Q: What does GGA-PBEsol give for tetragonal CsN3 (caesium azide) (#123)?
A: The volume of the conventional unit cell is 87.97 Å³, the number of formula units Z is 1 and the volume per atom is 21.99 Å³.

Task: estimate the r²SCAN result for orthorhombic V5Ta (#65).
Answer: volume of the conventional unit cell (Z = 2) 169.2 Å³ and volume per atom 14.10 Å³

Task: estimate the r2SCAN+U result for rhombohedral Al2MnNiO6 (#148).
Answer: volume of the conventional unit cell (hexagonal axes, 60 atoms) 541.8 Å³

Task: estimate the MACE-MPA-0 (machine-learned potential) result for orthorhombic Fe5AlV2 (#21).
Answer: volume of the conventional unit cell 189.0 Å³ and number of atoms in the cell 16

Q: What does PET-OMat-S (machine-learned potential) give for hcp tantalum metal?
A: The volume of the conventional unit cell is 37.53 Å³, the number of atoms in the cell is 2 and the volume per atom is 18.77 Å³.

Q: What does r2SCAN+D3(BJ) give for monoclinic TaHf3S6TeSe (#8)?
A: The volume of the conventional unit cell is 554.7 Å³, the number of formula units Z is 2 and the volume per atom is 23.11 Å³.

Task: estimate the HSE result for monoclinic ZrMgLiNaSe4 (#10).
Answer: volume of the conventional unit cell (Z = 1) 174.6 Å³

Q: What does r2SCAN+rVV10 give for monoclinic AsS2 (#4)?
A: The volume of the conventional unit cell (Z = 8) is 544.8 Å³ and the volume per atom is 22.70 Å³.

Task: estimate the GGA-PBEsol result for monoclinic SiSn (#8).
Answer: volume of the conventional unit cell 428.3 Å³ and number of atoms in the cell 16

Q: What does GGA-PBEsol give for rhombohedral YLiSeTe (#160)?
A: The volume of the conventional unit cell (hexagonal axes) is 297.0 Å³, the number of atoms in the cell is 12 and the volume per atom is 24.75 Å³.

Task: estimate the r²SCAN result for rhombohedral CuY2TlSe4 (#160).
Answer: volume of the conventional unit cell (hexagonal axes, Z = 3) 626.2 Å³

Task: estimate the GGA-PBEsol result for tetragonal TaHfSr2O6 (#87).
Answer: volume of the conventional unit cell 264.2 Å³ and number of formula units Z 2

Q: What does WC give for trigonal YLaCN2O2 (#156)?
A: The volume of the conventional unit cell is 105.2 Å³, the number of formula units Z is 1 and the volume per atom is 15.03 Å³.

Task: estimate the GGA-PBEsol result for monoclinic YSF (yttrium sulfide fluoride) (#12).
Answer: volume of the conventional unit cell (Z = 4) 226.7 Å³ and volume per atom 18.89 Å³

Q: What does GGA-PBEsol give for Ni3Sn4 (C2/m)?
A: The volume of the conventional unit cell is 244.6 Å³, the number of atoms in the cell is 14 and the volume per atom is 17.47 Å³.

Task: estimate the r2SCAN+rVV10 result for SnV2O7 (Pa-3).
Answer: volume of the conventional unit cell (40 atoms) 666.8 Å³